{"compound": "MnPt", "space_group": "Pmma", "method": "HSEsol", "remark": "not the ground state; doubtful", "volume of the conventional unit cell [Å³]": 59.65, "number of atoms in the cell": 4}
{"compound": "hexagonal GaZnMg", "space_group": "#187", "method": "PBEsol", "volume of the conventional unit cell [Å³]": 51.61, "number of formula units Z": 1, "volume per atom [Å³]": 17.20}
{"compound": "triclinic AlYZnSeTe3", "space_group": "#1", "method": "PBEsol", "volume of the conventional unit cell (7 atoms) [Å³]": 209.6}
{"compound": "orthorhombic palladium(II) iodate", "space_group": "#61", "method": "r²SCAN", "volume of the conventional unit cell (36 atoms) [Å³]": 548.6}
{"compound": "orthorhombic Al2KRbCl8", "space_group": "#65", "method": "LDA", "volume of the conventional unit cell (24 atoms) [Å³]": 591.6, "volume per atom [Å³]": 24.65}
{"compound": "FeCo4Pd3", "space_group": "Pm", "method": "EAM (force field)", "volume of the conventional unit cell (8 atoms) [Å³]": 102.3, "volume per atom [Å³]": 12.78}
{"compound": "orthorhombic Al2VO8P", "space_group": "#38", "method": "r²SCAN", "volume of the conventional unit cell (24 atoms) [Å³]": 245.3, "volume per atom [Å³]": 10.22}
{"compound": "LiSbS2", "space_group": "R-3m", "method": "PBE", "volume of the conventional unit cell (hexagonal axes) [Å³]": 250.2, "number of formula units Z": 3}
{"compound": "NaErO2", "space_group": "I41/amd", "method": "PBEsol", "volume of the conventional unit cell (Z = 4) [Å³]": 210.2}
{"compound": "rhombohedral TaBa2TlO6", "space_group": "#148", "method": "r²SCAN", "volume of the conventional unit cell (hexagonal axes) [Å³]": 448.5, "number of formula units Z": 3}
{"compound": "tetragonal Zn2Co3V", "space_group": "#123", "method": "SOGGA", "volume of the conventional unit cell (6 atoms) [Å³]": 67.44, "volume per atom [Å³]": 11.24}
{"compound": "monoclinic InCuPd4", "space_group": "#12", "method": "r²SCAN", "volume of the conventional unit cell [Å³]": 181.8, "number of atoms in the cell": 12}
{"compound": "rhombohedral Li2ThC3N6", "space_group": "#155", "method": "PBEsol", "volume of the conventional unit cell (hexagonal axes) [Å³]": 915.1, "number of formula units Z": 6, "volume per atom [Å³]": 12.71}
{"compound": "orthorhombic HfNi2Te2", "space_group": "#62", "method": "r²SCAN", "volume of the conventional unit cell (20 atoms) [Å³]": 430.8}
{"compound": "tetragonal Ga5CuY", "space_group": "#123", "method": "PBEsol", "volume of the conventional unit cell (Z = 1) [Å³]": 122.5}
{"compound": "orthorhombic RhPt2Ge", "space_group": "#69", "method": "r²SCAN", "volume of the conventional unit cell (32 atoms) [Å³]": 472.6, "volume per atom [Å³]": 14.77}
{"compound": "monoclinic YTlCl4", "space_group": "#15", "method": "r2SCAN+rVV10", "volume of the conventional unit cell (Z = 4) [Å³]": 728.2}
{"compound": "Ba2PtH6", "space_group": "Cmce", "method": "AM05", "volume of the conventional unit cell (Z = 4) [Å³]": 507.2}
{"compound": "cubic MoW2Ta", "space_group": "#216", "method": "PBE+SOC", "volume of the conventional unit cell (16 atoms) [Å³]": 262.0}
{"compound": "monoclinic ZrHfS3Se", "space_group": "#8", "method": "rev-vdW-DF2", "volume of the conventional unit cell [Å³]": 275.4, "number of formula units Z": 2, "volume per atom [Å³]": 22.95}
{"compound": "olivine FePO4", "space_group": "Pnma", "method": "r2SCAN+U", "volume of the conventional unit cell [Å³]": 275.3, "number of formula units Z": 4}
{"compound": "tetragonal copper indium ditelluride", "space_group": "#122", "method": "PBEsol", "volume of the conventional unit cell (16 atoms) [Å³]": 473.1}
{"compound": "hexagonal Sn2V6C", "space_group": "#189", "method": "r²SCAN", "volume of the conventional unit cell (9 atoms) [Å³]": 130.2}
{"compound": "Re3MnC", "space_group": "P63mc", "method": "r²SCAN", "volume of the conventional unit cell [Å³]": 127.6, "number of formula units Z": 2}